monoclinic barium orthotitanate
functional: r2SCAN+rVV10
modulus of rigidity: 33 GPa
Young's modulus E: 86 GPa

La4Ge2Bi (space group I-42d, no. 122)
functional: r2SCAN
modulus of rigidity: 26 GPa
Young's modulus E: 67 GPa

lead nickel vanadate (space group I4_1cd, no. 110)
functional: r2SCAN+U
modulus of rigidity: 53 GPa
Young's modulus E: 134 GPa

Sr2Ag3Au2 (space group C2/m)
functional: r2SCAN
modulus of rigidity: 21.3 GPa
Young's modulus E: 57.1 GPa
Poisson's ratio: 0.34
ρ: 8.90 g/cc
hydrostatic bulk modulus: 58.8 GPa
universal anisotropy: 0.61